1. Hg4ZnBr10 (R-3m), wavelength: 355, thickness: 2000, diameter: 50, bias: 3, gap: HSE06, bands: semilocal: AMSET (on r2SCAN's bands) μe in the photodiode 27.8 cm2/V·s, μp in the photodiode 4.4 cm2/V·s
2. ZnGa₂GeN₄ (I4̄2m, tetragonal): AMSET (on HSE06's bands) μe in the photodiode 1327.6 cm2/V·s, μp in the photodiode 126.3 cm2/V·s
3. Cd₂Sn₃O₈ (C2/m, monoclinic): AMSET (on r2SCAN's bands) μe in the photodiode 161.8 cm2/V·s, μp in the photodiode 5.4 cm2/V·s
4. 2H-MoTe₂: AMSET (on HSE06's bands) μe in the photodiode 714.0 cm2/V·s, μp in the photodiode 289.8 cm2/V·s